Simulation summary

Tl8Ti8W7SeO40F8 (C2), (11-1) surface by r²SCAN → E$_{surf}$ 0.5 J m⁻²
YMnCo4 (F-43m) by HSE → electronic DOS in a window of about ±0.2 eV centered on the Fermi energy 0.323 states/eV per atom, spin polarisation in the vicinity of the Fermi level 5.56 %, maximum spin magnetic moment on a single atom 4.213 Bohr magnetons
CsRbNbCl$_{4}$Br$_{2}$ (I$\bar{4}$m2) by PBEsol+DMFT → maximum long-time d-shell magnetic moment in the paramagnetic phase 0.930 Bohr magnetons, largest instantaneous d-shell magnetic moment 1.616 Bohr magnetons
Ba$_{4}$Nb$_{2}$TeO$_{12}$ (R3m) by r²SCAN → shear modulus 56.7 GPa, modulus of elasticity 145 GPa, Poisson's coefficient ν 0.28, D$_{calc}$ 6.37 g/cc, K 108 GPa, A$_{U}$ 0.68